Eu₉O₈Cl₂ in R3̄m by GGA-PBE => unit cell volume (hexagonal axes, 57 atoms) 1055 Å³, volume per atom 18.51 Å³